DFT results

With PBEsol+DMFT, we obtain for Co₂FeNi₂ in No. 8 a Sommerfeld constant of 72.90 mJ/(mol K²).

Calculations on Sr2NiCuAs2 in P-6m2 (on the lattice of Sr2NiCuP2) with PBEsol+DMFT yield a Sommerfeld constant of 4.404 mJ/(mol K²).

With PBEsol+DMFT, we obtain for Al₂B₂Fe₃ in No. 65 a Sommerfeld constant of 32.900 mJ/(mol K²).

With PBEsol+DMFT, we obtain for Fe₂Ge₆LaPr in No. 31 (superlattice period 2 + 2) a Sommerfeld constant of 12.99 mJ/(mol K²).